Q: What does r2SCAN+rVV10 give for triclinic tin(IV) iodate (Sn(IO₃)₄) (P1̄)?
A: The calculated density is 5.21 g/cc, the energy above the lowest-energy combination of other phases is 4 meV atom⁻¹ and the cohesive energy of the solid is 3.14 eV atom⁻¹.

Task: estimate the r2SCAN+rVV10 result for monoclinic TiP₂S₇ (C2).
Answer: calculated density 2.22 g/cc, energy above the lowest-energy combination of other phases 3 meV atom⁻¹ and cohesive energy of the solid 3.97 eV atom⁻¹

Q: What does r2SCAN give for hexagonal Os₃ReCa₂ (P6₃/mmc)?
A: The calculated density is 12.97 g/cc, the cohesive energy of the solid is 5.93 eV atom⁻¹ and the electronic DOS g(EF) is 0.876 per eV per atom.

Q: What does r2SCAN+rVV10 give for rhombohedral TiI₂F₂ (R3)?
A: The calculated density is 4.17 g/cc, the energy above the lowest-energy combination of other phases is -23 meV atom⁻¹ and the cohesive energy of the solid is 4.19 eV atom⁻¹.

Task: estimate the r2SCAN+U result for monoclinic FeLaNa₂O₆ (P2₁/m).
Answer: calculated density 4.35 g/cc and energy above the lowest-energy combination of other phases 181 meV atom⁻¹

Q: What does r2SCAN give for rhombohedral BaHfB₂O₆ (R3̄)?
A: The calculated density is 5.53 g/cc, the energy above the lowest-energy combination of other phases is -38 meV atom⁻¹ and the cohesive energy of the solid is 6.99 eV atom⁻¹.

Task: estimate the r2SCAN result for α-potassium carbonate.
Answer: calculated density 2.36 g/cc, energy above the lowest-energy combination of other phases 15 meV atom⁻¹ and cohesive energy of the solid 4.87 eV atom⁻¹
As measured, K2CO3 (P21/c) has a density of 2.43 g/cm³ (298 K).

Task: estimate the r2SCAN result for cubic IrTcHf₂ (Fm3̄m).
Answer: calculated density 15.66 g/cc, energy above the lowest-energy combination of other phases -88 meV atom⁻¹, cohesive energy of the solid 7.45 eV atom⁻¹ and electronic DOS g(EF) 0.15 per eV per atom